Computed values

Ni2 Rh2 Ru1 in P-3m1 by DFT-r2SCAN → V/N 12.7 Å^3/atom